Formula & Symmetry & Theory & Result \\
\hline
CsRbNaP & P6$_3$mc & LDA & unit cell volume (Z = 2) 261.7 Å³; volume per atom 32.71 Å³ \\
InGaPAs & Pmn2$_1$ & GGA-PBE & unit cell volume 200.2 Å³; number of atoms in the cell 8 \\
BeAg2SiTe3S & P1 & HSE06 & unit cell volume 204.7 Å³; number of formula units Z 1 \\
ScSi$_2$ & Cmcm & LDA & unit cell volume (12 atoms) 189.9 Å³ \\
CaCu$_2$AgAs$_2$ & P$\bar{3}$m1 & r²SCAN & unit cell volume (Z = 1) 109.1 Å³; volume per atom 18.18 Å³ \\
C & Fd$\bar{3}$m & PET-OMat-S (machine-learned potential) & unit cell volume 45.64 Å³; number of atoms in the cell 8 \\
AlAsO$_4$ & Cmcm & GGA-PBEsol & unit cell volume 255.0 Å³; number of atoms in the cell 24; volume per atom 10.62 Å³ \\
AuScSe2 & I41/amd & GGA-PBE & unit cell volume 364.1 Å³; number of atoms in the cell 16; volume per atom 22.75 Å³ \\
monoclinic CaGe$_2$O$_5$ & - & SevenNet-l3i5 (machine-learned potential) & unit cell volume 379.8 Å³; number of atoms in the cell 32 \\
La$_3$ScO$_6$ & R$\bar{3}$ & r²SCAN & unit cell volume (hexagonal axes) 990.5 Å³; number of atoms in the cell 60; volume per atom 16.51 Å³ \\
CaMg2N2 & P-3m1 & PBE+D3(BJ) & unit cell volume 64.50 Å³; number of formula units Z 1 \\
CaPb$_3$Te$_4$ & Cmmm & r2SCAN+rVV10 & unit cell volume (Z = 2) 540.6 Å³ \\
PdPt$_3$SiGe$_3$ & Pm & PET-OMAD-S (machine-learned potential) & unit cell volume 126.0 Å³; number of formula units Z 1; volume per atom 15.76 Å³ \\
Cu$_2$Sc$_2$O$_5$ & I4$_1$/amd & r2SCAN+U & unit cell volume (Z = 4) 424.8 Å³; volume per atom 11.80 Å³ \\
Cs$_2$SnCl$_2$At$_2$ & I4/mmm & PET-MAD-S 1.6 (machine-learned potential) & unit cell volume (Z = 2) 616.3 Å³ \\
NbAu4 & I4/m & PET-OMat-S (machine-learned potential) & unit cell volume (Z = 2) 178.1 Å³; volume per atom 17.81 Å³ \\
Hf$_2$Pt$_2$InSb & I$\bar{4}$2d & r2SCAN+D3(BJ) & unit cell volume 505.6 Å³; number of formula units Z 4 \\
AgSb$_2$Se$_6$ & P$\bar{3}$1m & r2SCAN+rVV10 & unit cell volume (Z = 1) 211.9 Å³ \\
CsRbBr$_2$F$_4$ & R$\bar{3}$m & r²SCAN & unit cell volume (hexagonal axes) 534.9 Å³; number of atoms in the cell 24 \\
Lu4S4TeSe & C2/m & PET-MAD-S 1.6 (machine-learned potential) & unit cell volume 535.4 Å³; number of formula units Z 2; volume per atom 26.77 Å³ \\
Sc$_4$Ru$_3$Ir & Im$\bar{3}$m & GGA-PBEsol & unit cell volume 255.3 Å³; number of formula units Z 2 \\
MoVTe$_4$ & P$\bar{6}$m2 & r2SCAN+rVV10 & unit cell volume 155.4 Å³; number of formula units Z 1 \\
Co2VGa & Fm-3m & r2SCANh & unit cell volume 187.7 Å³; number of atoms in the cell 16 \\
Zr3RhO & Cmcm & r²SCAN & unit cell volume 335.8 Å³; number of atoms in the cell 20 \\